crystal  space group  theory  remark  result
V2As  Cmce  DFT-r2SCAN  -  volume of the unit cell 350.6 Å³; number of atoms in the cell 24
C6H9N5Pd  P-1  rVV10  -  volume of the unit cell 409.7 Å³; number of formula units Z 2
C49 titanium disilicide  -  r2SCAN-L  -  volume of the unit cell 171.3 Å³; number of formula units Z 4
In4SbP3  P-4m2  r2SCAN+rVV10  -  volume of the unit cell 220.6 Å³; number of atoms in the cell 8
Te3Se5O18  R3  rVV10  -  conventional cell volume (hexagonal axes, Z = 3) 1050 Å³
herzenbergite (stannous sulfide)  -  optB86b-vdW  -  unit cell volume (8 atoms) 194.9 Å³
Ru2Co3Ni3  P4mm  DFT-PBE  -  conventional cell volume (Z = 1) 93.98 Å³
PrNiB2  Amm2  MACE-MPA-0 (machine-learned potential)  not the ground state; doubtful: it relaxed to a cell whose proportions differ from the given one's by over 8%  volume of the unit cell (Z = 2) 118.3 Å³
TaVMo2O11  R3m  vdW-DF-C09  -  volume of the unit cell (hexagonal axes) 642.5 Å³; number of formula units Z 3
La5ScZn6  Immm  DFT-r2SCAN  -  unit cell volume 597.4 Å³; number of formula units Z 2
AlAs (aluminium arsenide)  -  MACE-MPA-0 (machine-learned potential)  -  volume of the conventional unit cell 187.0 Å³; number of formula units Z 4
ZrTaMo4  Cmmm  EAM (force field)  -  unit cell volume (Z = 2) 201.2 Å³
Pd4LiAg2  Immm  DFT-PBEsol  -  cell volume V (14 atoms) 208.4 Å³
Zn4SSe2Te  C222  PET-OMat-S (machine-learned potential)  -  cell volume V 1156 Å³; number of atoms in the cell 48
InAl3PAs3  Pm  PET-OMAD-S (machine-learned potential)  -  unit-cell volume 187.3 Å³; number of formula units Z 1
LaSH  P4/nmm  DFT-PBE  -  volume of the conventional unit cell 109.1 Å³; number of formula units Z 2
Hf2RhCu3  P4mm  vdW-DF3-opt1  -  unit cell volume 89.61 Å³; number of atoms in the cell 6
In4NAs2Sb  I-4  DFT (LDA)  -  volume of the unit cell 403.2 Å³; number of formula units Z 2; volume per atom 25.20 Å³
Ba4SbTe2Cl  I4/mmm  MS1  -  volume of the unit cell (16 atoms) 688.9 Å³
Li3OCl  Pm-3m  r2SCAN+rVV10  -  conventional cell volume (5 atoms) 56.40 Å³
MgZn3Se4  P-43m  DFT-HSE06  -  unit cell volume 191.0 Å³; number of atoms in the cell 8; volume per atom 23.88 Å³
Rb2SeF6  Fm-3m  DFT-PBEsol  -  cell volume 648.6 Å³; number of formula units Z 4
NbReSi  P-62m  DFT-PBEsol  -  unit cell volume 132.0 Å³; number of formula units Z 3; volume per atom 14.67 Å³
Na2CdSnSeS3  P1  DFT-r2SCAN  -  unit cell volume 220.7 Å³; number of formula units Z 1